r²SCAN predicts that LaIr2Zn5 (Immm) has a mean Bader charge (La) of 1.57 e, a mean Bader charge (Ir) of -1.35 e and a mean Bader charge (Zn) of 0.23 e.